Calculated properties

According to r²SCAN with HSE06 band edges, phosphorus at the silicon position in barium fluosilicate (R3̄m) (in the growth that favours it most) has an energy of formation for net charge +1 with the electron chemical potential at the VBM of -4.93 eV, an energy of formation for net charge 0 with the electron chemical potential at the VBM of 2.58 eV and an energy of formation for net charge -1 with the electron chemical potential at the VBM of 8.45 eV.

At the r2SCAN meta-GGA level, CaFeOSe (Pnma) shows a specific heat capacity at constant volume cV (T = 298 K) of 0.461 J/(g K).

At the r2SCAN meta-GGA level, CoGaIrMg (F4̄3m) shows a density of states at the Fermi level with spin-orbit coupling of 0.25 per eV per atom.

At the DFT (PBEsol) level, BeCdGeOS₃ (P1) (-1% biaxial strain in the (010) plane) shows a static dielectric constant of 10.